rhombohedral bismuth telluride, hole transport; r²SCAN + SOC (remark: The undoped crystal's own electrons and holes change the coefficient by 10 μV/K or more up to 10¹⁹ per cm³ at 300 K, up to 10²⁰ at 600 K and up to 10²⁰ at 900 K, and the second set's often at heavier doping and lower temperature too. Those values hang on the gap, and on giving electrons and holes the same relaxation time. r2SCAN usually makes a gap too narrow. HSE06 gives these bands a gap of 0.09 eV); Seebeck coefficient at 600 K (doping 1e+18 per cm³): 19 μV/K; Seebeck coefficient at 600 K (doping 1e+19 per cm³): 69 μV/K; Seebeck coefficient at 600 K (doping 1e+20 per cm³): 169 μV/K; Seebeck coefficient at 600 K (doping 1e+21 per cm³): 83 μV/K
calcium stannate in Imma, No. 74, hole transport; r²SCAN + SOC; Seebeck coefficient at 600 K (doping 1e+18 per cm³): 783 μV/K; Seebeck coefficient at 600 K (doping 1e+19 per cm³): 585 μV/K; Seebeck coefficient at 600 K (doping 1e+20 per cm³): 389 μV/K; Seebeck coefficient at 600 K (doping 1e+21 per cm³): 211 μV/K
GaF2 in C2/c, No. 15, hole transport; r²SCAN + SOC; Seebeck coefficient at 600 K (doping 1e+18 per cm³): 692 μV/K; Seebeck coefficient at 600 K (doping 1e+19 per cm³): 493 μV/K; Seebeck coefficient at 600 K (doping 1e+20 per cm³): 297 μV/K; Seebeck coefficient at 600 K (doping 1e+21 per cm³): 112 μV/K
Ba2WO5 in Pnma, No. 62, free carriers (electrons); r²SCAN + SOC; Seebeck coefficient at 600 K (doping 1e+18 per cm³): -720 μV/K; Seebeck coefficient at 600 K (doping 1e+19 per cm³): -521 μV/K; Seebeck coefficient at 600 K (doping 1e+20 per cm³): -322 μV/K; Seebeck coefficient at 600 K (doping 1e+21 per cm³): -117 μV/K